Q: What does r²SCAN give for CaPtTeO6 (P312)?
A: The electron effective mass for density of states calculations is 4.6 m_e, the conduction band effective density of states N_c at room temperature is 2.5e+20 per cm³, the E_CB2 − E_CB1 is 0.38 eV, the hole mass is 3.8 m_e, the valence band DOS mass is 7.3 m_e and the valence band effective density of states N_v at room temperature is 5e+20 per cm³.